[hybrid DFT (HSE06)] NO2SmTi (space group Pmn21) (remark: 4f levels left out): theoretical band gap = 2.82 eV
[DFT (PBEsol)] Sr2HfZrP4 (space group P-1): theoretical band gap = 0.00 eV
[hybrid DFT (HSE06)] Mg8Hg3RhS12 (space group P1): theoretical band gap = 2.37 eV
[DFT-LDA] GaTe (space group Cm) (remark: doubtful: so small a gap may close between the k-points): theoretical band gap = 0.06 eV [experiment: GaTe (C2/m): band gap 1.66 eV (298 K)]